First-principles data

1. CsPd5AuI2 (P4/mmm, tetragonal): r²SCAN cell volume V 212.6 Å³, number of formula units Z 1
2. BaSn2Te2S (Imm2, orthorhombic): r²SCAN cell volume V 399.0 Å³, number of atoms in the cell 12
3. cubic mercuric fluoride: PBE cell volume V (Z = 4) 180.5 Å³
4. Fe7Pt6 (R-3m): PET-OMat-S (machine-learned potential) cell volume V (hexagonal axes) 494.8 Å³, number of formula units Z 3
5. CoRh3Si8 (Pm-3m, cubic): PBEsol cell volume V 171.5 Å³, number of formula units Z 1
6. PdTe2 (palladium ditelluride) (Pbca, orthorhombic): rVV10 cell volume V 310.1 Å³, number of atoms in the cell 12
7. Cd4Bi2O (I4/mmm): MACE-MPA-0 (machine-learned potential) cell volume V (14 atoms) 338.1 Å³
8. RbLiSi2O5 (Pca21): r²SCAN cell volume V (Z = 4) 488.5 Å³